1. NbW3RuC5 (space group P3m1): r2SCAN volume of the conventional unit cell 105.1 Å³, number of formula units Z 1